Calculated properties

rhombohedral KZrS2 (R-3m) / r²SCAN / unit-cell volume (hexagonal axes, Z = 3): 270.0 Å³
In2SbCl (R-3m) / PBEsol / volume of the conventional unit cell (hexagonal axes): 341.5 Å³ / number of atoms in the cell: 12 / volume per atom: 28.46 Å³
monoclinic LiReCl6 (C2/m) / r2SCAN+rVV10 / unit cell volume (16 atoms): 381.0 Å³
tetragonal La2Rh4PtSb3 (P-4m2) / r²SCAN / unit cell volume (Z = 1): 209.2 Å³ / volume per atom: 20.92 Å³
tetragonal MgBe5Pd2Te8 (P-4m2) / r2SCAN+rVV10 / cell volume V: 394.2 Å³ / number of atoms in the cell: 16
α-CsCl / PBEsol / unit-cell volume (Z = 1): 67.06 Å³ / volume per atom: 33.53 Å³
Mg2YAs2 (P-3m1) / AM05 / unit cell volume: 109.4 Å³ / number of formula units Z: 1 / volume per atom: 21.88 Å³
tetragonal InAlTe2 (I4/mcm) / PBEsol / volume of the unit cell: 463.3 Å³ / number of formula units Z: 4
K3PmHo2Se6 (C2/m) / r2SCAN+rVV10 / conventional cell volume (24 atoms): 690.2 Å³ / volume per atom: 28.76 Å³
tetragonal Zr2AgAl (P4/mmm) / HSE06 / conventional cell volume: 77.60 Å³ / number of atoms in the cell: 4 / volume per atom: 19.40 Å³
monoclinic Au2ZnSiS2Te2 (C2) / PET-MAD-S 1.6 (machine-learned potential) / unit-cell volume: 394.5 Å³ / number of formula units Z: 2
rhombohedral Ca2Co3P (R-3m) / PBEsol / conventional cell volume (hexagonal axes): 255.7 Å³ / number of formula units Z: 3
tetragonal MoRh4 (I4/mmm) / vdW-DF-cx / cell volume V (Z = 2): 140.2 Å³ / volume per atom: 14.02 Å³
trigonal SrGaPbH (P3m1) / HSE06 / volume of the unit cell: 91.68 Å³ / number of formula units Z: 1
YLiSe2 (P-3m1) / PBEsol / unit cell volume (Z = 1): 89.77 Å³
orthorhombic LiCd5Ag6Sn4 (Fmm2) / PET-MAD-S 1.6 (machine-learned potential) (remark: doubtful: it relaxed to a cell whose proportions differ from the given one's by over 8%) / unit-cell volume: 1308 Å³ / number of atoms in the cell: 64
hexagonal LiZn3 (P63/mmc) / PBE / cell volume: 116.1 Å³ / number of atoms in the cell: 8 / volume per atom: 14.51 Å³
orthorhombic SiC (Imm2) / PBEsol / unit-cell volume (12 atoms): 126.7 Å³ / volume per atom: 10.56 Å³
monoclinic TaNbN2 (Pm) / PET-OMat-S (machine-learned potential) / volume of the unit cell: 140.2 Å³ / number of formula units Z: 3 / volume per atom: 11.69 Å³
monoclinic BaInSn2Br8 (P2/m) / r2SCAN+rVV10 / volume of the unit cell (Z = 1): 428.6 Å³ / volume per atom: 35.72 Å³
hexagonal YCo3B2 (P6/mmm) / LDA / unit cell volume (Z = 1): 61.90 Å³
cubic Zn3CuO4 (P-43m) / SevenNet-0 (machine-learned potential) / unit-cell volume (Z = 1): 98.16 Å³
rhombohedral AuInSeTe (R3m) / PBE / unit cell volume (hexagonal axes, 12 atoms): 385.8 Å³
3R-LaCuO2 / LDA / unit cell volume (hexagonal axes): 206.6 Å³ / number of formula units Z: 3 / volume per atom: 17.22 Å³
orthorhombic NbW2C (Cmcm) / PBEsol / unit cell volume: 211.3 Å³ / number of formula units Z: 4
orthorhombic Ag2ScF5 (Immm) / r2SCAN+D3(BJ)-ATM / unit cell volume (Z = 2): 228.0 Å³
rhombohedral Ba2ZrNbO6 (R3) / r²SCAN / conventional cell volume (hexagonal axes, 60 atoms): 905.4 Å³ / volume per atom: 15.09 Å³
monoclinic Al2(AsO4)(OH)3 (C2/m) / r²SCAN / conventional cell volume (52 atoms): 530.4 Å³
2H-CuGaO2 (P63/mmc) / PBE+D3 / unit-cell volume (Z = 2): 89.82 Å³
Ga3AlAsP3 (Pm) / HSE06 / unit cell volume: 168.3 Å³ / number of formula units Z: 1
tetragonal TiTaWAl5 (P4/mmm) / r²SCAN / volume of the unit cell (8 atoms): 126.0 Å³
trigonal CdMnS2 (P3m1) / PBEsol (remark: not the ground state) / unit cell volume: 91.78 Å³ / number of atoms in the cell: 4 / volume per atom: 22.95 Å³